Simulation summary

CaCs2GeBr6 (R-3)
functional: r²SCAN+rVV10
unit cell volume (hexagonal axes, Z = 3): 1049 Å³

wurtzite CdSe
functional: GGA-PBEsol
volume of the conventional unit cell (4 atoms): 112.1 Å³

B1 InP
functional: GGA-PBEsol
unit cell volume (Z = 4): 162.6 Å³

Nb4AsP3 (C2)
functional: GGA-PBE
cell volume: 263.4 Å³
number of atoms in the cell: 16
volume per atom: 16.46 Å³

PdAuCuSn2 intermetallic (P3m1)
functional: GGA-PBEsol
unit cell volume (5 atoms): 94.11 Å³

potassium aluminum tantalum oxide (KAl2TaO6) (P4mm)
functional: MACE-MPA-0 (machine-learned potential)
unit-cell volume: 118.9 Å³
number of atoms in the cell: 10
volume per atom: 11.89 Å³

W3Mo3Al2 intermetallic (R32)
functional: HSE
unit cell volume (hexagonal axes): 361.9 Å³
number of formula units Z: 3

GeBi4Te7 (P-3m1)
functional: GFN1-xTB (tight binding)
unit-cell volume (Z = 1): 346.5 Å³

barium indium aluminum selenide (BaInAlSe4) (Ama2)
functional: r²SCAN+rVV10
unit cell volume (28 atoms): 838.6 Å³

LiSbO3 (R-3)
functional: r²SCAN
unit cell volume (hexagonal axes): 339.6 Å³
number of formula units Z: 6

Nb4Si3GeSe4 (I-42m)
functional: rVV10
volume of the unit cell: 463.3 Å³
number of formula units Z: 2

Pd6InBBi (P-6)
functional: GGA-PBEsol
unit cell volume (9 atoms): 139.0 Å³

RuAsN (Pmn21)
functional: GGA-PBEsol
volume of the unit cell (Z = 2): 73.83 Å³

TmPtSn intermetallic (P-62m)
functional: r²SCAN
unit cell volume (9 atoms): 189.0 Å³
volume per atom: 21.00 Å³

Th3Pt intermetallic (Cmcm)
functional: r²SCAN
cell volume V: 461.9 Å³
number of atoms in the cell: 16

Pb2TeO5 (C2/c)
functional: r²SCAN
cell volume V (32 atoms): 475.2 Å³

NbTa3C2Se4 (Cm)
functional: rVV10
conventional cell volume: 358.6 Å³
number of formula units Z: 2

MoSSe (P-6m2)
functional: MACE-MPA-0+D3(BJ) (machine-learned potential)
unit cell volume (Z = 2): 113.7 Å³

Mn2Co4Ga intermetallic (P21/m)
functional: r²SCAN
cell volume: 168.0 Å³
number of formula units Z: 2

barium lanthanum tantalum oxide (Ba2LaTaO6) (C2/m)
functional: HSE
cell volume V: 321.5 Å³
number of atoms in the cell: 20

InSc2AlO6 (R3)
functional: SevenNet-l3i5 (machine-learned potential)
unit cell volume (hexagonal axes, 30 atoms): 340.4 Å³
volume per atom: 11.35 Å³

MgPt2Zn (P4/mmm)
functional: r²SCAN
unit cell volume: 59.20 Å³
number of formula units Z: 1
volume per atom: 14.80 Å³

Sc6AsSe3 (P21/m)
functional: r²SCAN
unit-cell volume (Z = 2): 430.8 Å³

Ga2B2N2SbAs (Cm)
functional: vdW-DF-cx
conventional cell volume (Z = 2): 227.6 Å³